## β-Si3N4 (P63/m), Hf on Si's site next to Hf on Si's site
PBE0 results
binding energy (positive if they attract) (Hf_Si(0) + Hf_Si(0) → Hf_Si–Hf_Si(0)): 0.00 eV
binding energy (positive if they attract) (Hf_Si(-1) + Hf_Si(0) → Hf_Si–Hf_Si(-1)): 0.60 eV
binding energy (positive if they attract) (Hf_Si(-1) + Hf_Si(-1) → Hf_Si–Hf_Si(-2)): 0.53 eV

## FexAl1−xPt3 (x = 0.5) (Pm-3m, #221), randomly substituted solid solution
DFT (r2SCAN) results
mean sizes of spin moments in atomic spheres (Fe): 3.62 μB
mean sizes of spin moments in atomic spheres (Pt): 0.06 μB